Q: What does DFT (r2SCAN) give for orthorhombic YTaCo2Sb2 [Pmn21]?
A: The Pugh ratio (K/G) is 1.68, the longitudinal wave speed cL is 4.97 km s⁻¹, the transverse acoustic velocity is 2.86 km s⁻¹, the average elastic wave velocity vm is 3.18 km s⁻¹, the Debye temp. is 355 K and the minimum lattice contribution to the thermal conductivity is 0.84 W/(m·K).

Task: estimate the r2SCAN+rVV10 result for monoclinic C9H10BF3N3P [P21].
Answer: Pugh ratio (K/G) 2.60, longitudinal wave speed cL 3.50 km s⁻¹, transverse acoustic velocity 1.77 km s⁻¹, average elastic wave velocity vm 1.98 km s⁻¹, Debye temp. 273 K and minimum lattice contribution to the thermal conductivity 0.84 W/(m·K)

Task: estimate the DFT (r2SCAN) result for monoclinic Y3Mg7 [C2/m] (remark: metallic, and in good metals electrons carry most of the heat).
Answer: Pugh ratio (K/G) 1.85, longitudinal wave speed cL 5.02 km s⁻¹, transverse acoustic velocity 2.82 km s⁻¹, average elastic wave velocity vm 3.13 km s⁻¹, Debye temp. 317 K and minimum lattice contribution to the thermal conductivity 0.68 W/(m·K)

Task: estimate the DFT (r2SCAN) result for orthorhombic SrAg10Zn2 [Fmmm] (remark: metallic, and in good metals electrons carry most of the heat).
Answer: Pugh ratio (K/G) 3.63, longitudinal wave speed cL 3.59 km s⁻¹, transverse acoustic velocity 1.61 km s⁻¹, average elastic wave velocity vm 1.82 km s⁻¹, Debye temp. 204 K and minimum lattice contribution to the thermal conductivity 0.54 W/(m·K)

Task: estimate the DFT (r2SCAN) result for SrCaZnSn [F-43m].
Answer: Pugh ratio (K/G) 1.29, longitudinal wave speed cL 4.00 km s⁻¹, transverse acoustic velocity 2.47 km s⁻¹, average elastic wave velocity vm 2.73 km s⁻¹, Debye temp. 264 K and minimum lattice contribution to the thermal conductivity 0.53 W/(m·K)

Task: estimate the DFT (r2SCAN) result for RuCuP [Pmn21] (remark: metallic, and in good metals electrons carry most of the heat).
Answer: Pugh ratio (K/G) 2.60, longitudinal wave speed cL 5.69 km s⁻¹, transverse acoustic velocity 2.87 km s⁻¹, average elastic wave velocity vm 3.22 km s⁻¹, Debye temp. 398 K and minimum lattice contribution to the thermal conductivity 1.1 W/(m·K)

Q: What does DFT (r2SCAN) give for tetragonal Pt9AuAl2 [P4/mmm] (remark: metallic, and in good metals electrons carry most of the heat)?
A: The Pugh ratio (K/G) is 3.50, the longitudinal wave speed cL is 4.26 km s⁻¹, the transverse acoustic velocity is 1.94 km s⁻¹, the average elastic wave velocity vm is 2.18 km s⁻¹, the Debye temp. is 263 K and the minimum lattice contribution to the thermal conductivity is 0.74 W/(m·K).

Task: estimate the DFT (r2SCAN) result for tetragonal Ti3Au4Sn4 [I-42m].
Answer: Pugh ratio (K/G) 2.94, longitudinal wave speed cL 4.05 km s⁻¹, transverse acoustic velocity 1.96 km s⁻¹, average elastic wave velocity vm 2.20 km s⁻¹, Debye temp. 232 K and minimum lattice contribution to the thermal conductivity 0.56 W/(m·K)

Q: What does DFT (r2SCAN) give for tetragonal Y2PtAl8 [P4/mmm] (remark: metallic, and in good metals electrons carry most of the heat)?
A: The Pugh ratio (K/G) is 1.35, the longitudinal wave speed cL is 6.24 km s⁻¹, the transverse acoustic velocity is 3.81 km s⁻¹, the average elastic wave velocity vm is 4.21 km s⁻¹, the Debye temp. is 473 K and the minimum lattice contribution to the thermal conductivity is 1.1 W/(m·K).

Q: What does DFT (r2SCAN) give for orthorhombic Ba2Pt2Au [Immm] (remark: metallic, and in good metals electrons carry most of the heat)?
A: The Pugh ratio (K/G) is 2.99, the longitudinal wave speed cL is 3.04 km s⁻¹, the transverse acoustic velocity is 1.46 km s⁻¹, the average elastic wave velocity vm is 1.65 km s⁻¹, the Debye temp. is 165 K and the minimum lattice contribution to the thermal conductivity is 0.38 W/(m·K).

Q: What does DFT (r2SCAN) give for orthorhombic YMgO [Cmce] (remark: metallic, and in good metals electrons carry most of the heat)?
A: The Pugh ratio (K/G) is 2.63, the longitudinal wave speed cL is 5.09 km s⁻¹, the transverse acoustic velocity is 2.56 km s⁻¹, the average elastic wave velocity vm is 2.87 km s⁻¹, the Debye temp. is 309 K and the minimum lattice contribution to the thermal conductivity is 0.75 W/(m·K).

Q: What does DFT (r2SCAN) give for monoclinic LiTlNd2Mo4O16 [C2/c]?
A: The Pugh ratio (K/G) is 2.09, the longitudinal wave speed cL is 3.82 km s⁻¹, the transverse acoustic velocity is 2.07 km s⁻¹, the average elastic wave velocity vm is 2.31 km s⁻¹, the Debye temp. is 284 K and the minimum lattice contribution to the thermal conductivity is 0.76 W/(m·K).

Task: estimate the DFT (r2SCAN) result for monoclinic BaSr [P21/m] (remark: metallic, and in good metals electrons carry most of the heat).
Answer: Pugh ratio (K/G) 1.51, longitudinal wave speed cL 2.47 km s⁻¹, transverse acoustic velocity 1.46 km s⁻¹, average elastic wave velocity vm 1.62 km s⁻¹, Debye temp. 122 K and minimum lattice contribution to the thermal conductivity 0.19 W/(m·K)

Task: estimate the DFT (r2SCAN) result for tetragonal W5Mo4 [I4/mmm] (remark: metallic, and in good metals electrons carry most of the heat).
Answer: Pugh ratio (K/G) 2.05, longitudinal wave speed cL 5.70 km s⁻¹, transverse acoustic velocity 3.10 km s⁻¹, average elastic wave velocity vm 3.46 km s⁻¹, Debye temp. 410 K and minimum lattice contribution to the thermal conductivity 1.1 W/(m·K)

Task: estimate the DFT (r2SCAN) result for tetragonal Ba2IrPdGe [P4/nmm] (remark: metallic, and in good metals electrons carry most of the heat).
Answer: Pugh ratio (K/G) 2.44, longitudinal wave speed cL 3.04 km s⁻¹, transverse acoustic velocity 1.57 km s⁻¹, average elastic wave velocity vm 1.75 km s⁻¹, Debye temp. 170 K and minimum lattice contribution to the thermal conductivity 0.36 W/(m·K)

Q: What does DFT (r2SCAN) give for tetragonal Cr3GaN [P-4m2] (remark: metallic, and in good metals electrons carry most of the heat)?
A: The Pugh ratio (K/G) is 1.89, the longitudinal wave speed cL is 5.86 km s⁻¹, the transverse acoustic velocity is 3.26 km s⁻¹, the average elastic wave velocity vm is 3.64 km s⁻¹, the Debye temp. is 466 K and the minimum lattice contribution to the thermal conductivity is 1.3 W/(m·K).

Q: What does r2SCAN+rVV10 give for monoclinic Cs2MoO2S2 [C2/c]?
A: The Pugh ratio (K/G) is 2.39, the longitudinal wave speed cL is 2.74 km s⁻¹, the transverse acoustic velocity is 1.42 km s⁻¹, the average elastic wave velocity vm is 1.59 km s⁻¹, the Debye temp. is 157 K and the minimum lattice contribution to the thermal conductivity is 0.34 W/(m·K).

Task: estimate the DFT (r2SCAN) result for monoclinic SmSnF7 [P21/c].
Answer: Pugh ratio (K/G) 1.48, longitudinal wave speed cL 4.38 km s⁻¹, transverse acoustic velocity 2.61 km s⁻¹, average elastic wave velocity vm 2.89 km s⁻¹, Debye temp. 347 K and minimum lattice contribution to the thermal conductivity 0.87 W/(m·K)

Task: estimate the DFT (r2SCAN) result for tetragonal Sc3MnIr4 [P4/mmm] (remark: metallic, and in good metals electrons carry most of the heat).
Answer: Pugh ratio (K/G) 2.15, longitudinal wave speed cL 4.91 km s⁻¹, transverse acoustic velocity 2.63 km s⁻¹, average elastic wave velocity vm 2.94 km s⁻¹, Debye temp. 347 K and minimum lattice contribution to the thermal conductivity 0.89 W/(m·K)

Task: estimate the DFT (r2SCAN) result for Dy4RhIn [F-43m] (remark: metallic, and in good metals electrons carry most of the heat).
Answer: Pugh ratio (K/G) 1.98, longitudinal wave speed cL 3.49 km s⁻¹, transverse acoustic velocity 1.92 km s⁻¹, average elastic wave velocity vm 2.14 km s⁻¹, Debye temp. 214 K and minimum lattice contribution to the thermal conductivity 0.46 W/(m·K)

Q: What does r2SCAN+rVV10 give for triclinic Nb(AsF6)F4 [P-1]?
A: The Pugh ratio (K/G) is 2.05, the longitudinal wave speed cL is 2.59 km s⁻¹, the transverse acoustic velocity is 1.41 km s⁻¹, the average elastic wave velocity vm is 1.57 km s⁻¹, the Debye temp. is 195 K and the minimum lattice contribution to the thermal conductivity is 0.52 W/(m·K).

Q: What does DFT (r2SCAN) give for cubic Ta4CN3 [Pm-3m] (remark: metallic, and in good metals electrons carry most of the heat)?
A: The Pugh ratio (K/G) is 2.24, the longitudinal wave speed cL is 6.10 km s⁻¹, the transverse acoustic velocity is 3.23 km s⁻¹, the average elastic wave velocity vm is 3.61 km s⁻¹, the Debye temp. is 487 K and the minimum lattice contribution to the thermal conductivity is 1.4 W/(m·K).

Q: What does DFT (r2SCAN) give for Mg4Rh3Ag [I4/mmm] (remark: metallic, and in good metals electrons carry most of the heat)?
A: The Pugh ratio (K/G) is 1.94, the longitudinal wave speed cL is 5.22 km s⁻¹, the transverse acoustic velocity is 2.88 km s⁻¹, the average elastic wave velocity vm is 3.21 km s⁻¹, the Debye temp. is 385 K and the minimum lattice contribution to the thermal conductivity is 0.99 W/(m·K).

Task: estimate the DFT (r2SCAN) result for rhombohedral YCoPd2Ga4 [R-3m] (remark: metallic, and in good metals electrons carry most of the heat).
Answer: Pugh ratio (K/G) 2.57, longitudinal wave speed cL 4.60 km s⁻¹, transverse acoustic velocity 2.33 km s⁻¹, average elastic wave velocity vm 2.61 km s⁻¹, Debye temp. 306 K and minimum lattice contribution to the thermal conductivity 0.80 W/(m·K)